compound	symmetry	method	remark	result
WZr2N3	Immm	PBEsol	without LO-TO splitting	highest zone-center phonon frequency 554 cm⁻¹
Y2RhPt3Si4	P-4m2	r2SCAN	-	calculated band gap 0.00 eV
Cs5P2Br2	Cmce	r2SCAN+rVV10	-	site moments (P) 0.14 μB
NiSbF5	P-1	r2SCAN+U	-	formation energy -2.33 eV per atom